* CuCd₂GaSe₄ (space group I4̄): HSE12s wavenumber of the lowest-lying optical phonon at the Brillouin zone centre (negative if imaginary) 53.38 cm⁻¹